Computed values

We ran r²SCAN+U on ZnIn2VO6 [P1] (evaluated at temperature T = 300 K) and found that its lattice contribution to the thermal conductivity is 5.7 W m-1 K-1, its lattice thermal conductivity without isotope scattering is 5.7 W m-1 K-1, its phonon thermal conductivity κph in grains of size 100 nm is 3.6 W m-1 K-1, its lattice heat diffusivity is 2.0 mm²/s, its ρc_v is 2.81 MJ/(m³ K) and its heat-capacity-weighted anharmonic phonon linewidth as a percentage of frequency is 2.5. When Ca4MgSi2N6 [Fddd] (evaluated at temperature T = 600 K) is calculated with r²SCAN, the lattice contribution to the thermal conductivity is 2.3 W m-1 K-1, the lattice thermal conductivity without isotope scattering is 2.3 W m-1 K-1, the phonon thermal conductivity κph in grains of size 100 nm is 2.2 W m-1 K-1, the lattice heat diffusivity is 0.83 mm²/s, the ρc_v is 2.79 MJ/(m³ K) and the heat-capacity-weighted anharmonic phonon linewidth as a percentage of frequency is 4.8. When Sm3NiGaS7 [P6_3] (evaluated at temperature T = 300 K) is calculated with r²SCAN, the lattice contribution to the thermal conductivity is 1.7 W m-1 K-1, the lattice thermal conductivity without isotope scattering is 1.7 W m-1 K-1, the phonon thermal conductivity κph in grains of size 100 nm is 1.2 W m-1 K-1, the lattice heat diffusivity is 0.95 mm²/s, the ρc_v is 1.79 MJ/(m³ K) and the heat-capacity-weighted anharmonic phonon linewidth as a percentage of frequency is 2.0. We ran r²SCAN on YCoC [P42/mmc] (at 300 K) (remark: metallic, and in good metals electrons carry most of the heat; the lattice part leaves out scattering by electrons, so may be too high) and found that its a-axis phonon thermal conductivity κph is 47 W m-1 K-1, its κph ∥ b is 47 W m-1 K-1 and its phonon thermal conductivity parallel to c is 16 W m-1 K-1. When MgNiGeO4 [Imma] (evaluated at temperature T = 600 K) is calculated with r²SCAN+U, the a-axis phonon thermal conductivity κph is 14 W m-1 K-1, the κph ∥ b is 15 W m-1 K-1 and the phonon thermal conductivity parallel to c is 14 W m-1 K-1. When MgIrTaO6 [P4_2nm] (evaluated at temperature T = 300 K) is calculated with r²SCAN, the lattice contribution to the thermal conductivity is 9.6 W m-1 K-1, the lattice thermal conductivity without isotope scattering is 9.6 W m-1 K-1, the phonon thermal conductivity κph in grains of size 100 nm is 5.4 W m-1 K-1, the lattice heat diffusivity is 3.4 mm²/s, the ρc_v is 2.78 MJ/(m³ K) and the heat-capacity-weighted anharmonic phonon linewidth as a percentage of frequency is 1.6. When GaAl2As3 [Cc] (evaluated at temperature T = 300 K) is calculated with r²SCAN, the a-axis phonon thermal conductivity κph is 42 W m-1 K-1, the κph ∥ b is 38 W m-1 K-1 and the phonon thermal conductivity parallel to c is 42 W m-1 K-1. When ErS2 [P2_1/c] (evaluated at temperature T = 600 K) is calculated with r²SCAN, the lattice contribution to the thermal conductivity is 1.4 W m-1 K-1, the lattice thermal conductivity without isotope scattering is 1.4 W m-1 K-1, the phonon thermal conductivity κph in grains of size 100 nm is 1.2 W m-1 K-1, the lattice heat diffusivity is 0.66 mm²/s, the ρc_v is 2.07 MJ/(m³ K) and the heat-capacity-weighted anharmonic phonon linewidth as a percentage of frequency is 4.8. When K2LaBiTe4 [P2/m] (evaluated at temperature T = 300 K) is calculated with r²SCAN+rVV10, the lattice contribution to the thermal conductivity is 1.4 W m-1 K-1, the lattice thermal conductivity without isotope scattering is 1.4 W m-1 K-1, the phonon thermal conductivity κph in grains of size 100 nm is 1.2 W m-1 K-1, the lattice heat diffusivity is 1.3 mm²/s, the ρc_v is 1.09 MJ/(m³ K) and the heat-capacity-weighted anharmonic phonon linewidth as a percentage of frequency is 2.7. When EuSnTeO6 [P312] (evaluated at temperature T = 600 K) is calculated with r²SCAN, the lattice contribution to the thermal conductivity is 2.8 W m-1 K-1, the lattice thermal conductivity without isotope scattering is 2.8 W m-1 K-1, the phonon thermal conductivity κph in grains of size 100 nm is 2.3 W m-1 K-1, the lattice heat diffusivity is 1.0 mm²/s, the ρc_v is 2.68 MJ/(m³ K) and the heat-capacity-weighted anharmonic phonon linewidth as a percentage of frequency is 4.2. We ran r²SCAN+U on V5O12 [C2] (evaluated at temperature T = 300 K) and found that its a-axis phonon thermal conductivity κph is 1.1 W m-1 K-1, its κph ∥ b is 1.0 W m-1 K-1 and its phonon thermal conductivity parallel to c is 1.6 W m-1 K-1. We ran r²SCAN+rVV10 on SrCaMgAs2 [Cmc2_1] (evaluated at temperature T = 600 K) and found that its lattice contribution to the thermal conductivity is 1.4 W m-1 K-1, its lattice thermal conductivity without isotope scattering is 1.4 W m-1 K-1, its phonon thermal conductivity κph in grains of size 100 nm is 1.2 W m-1 K-1, its lattice heat diffusivity is 0.91 mm²/s, its ρc_v is 1.55 MJ/(m³ K) and its heat-capacity-weighted anharmonic phonon linewidth as a percentage of frequency is 3.3.